First-principles data

We ran r2SCAN on Y6Ag5Zn in No. 65 and found that its states at the Fermi level is 0.54 per eV per atom.

When CB electrons in BaGaTaO5 in No. 15 is calculated with HSE06+SOC, the highest power factor over relaxation time (with a coefficient of at least 100 microvolt per K, 300 K) is 3.7 ×10¹⁰ W/(m K² s).

We ran r2SCAN on Ag4ZnIn2 in No. 12 and found that its formation energy is 0.01 eV/atom.

We ran r2SCAN on Fe4Ni15Si in No. 123 and found that its field gradient Vzz (Si) is -0.15 ×10²¹ V/m² and its field gradient's asymmetry (Si) is 0.00.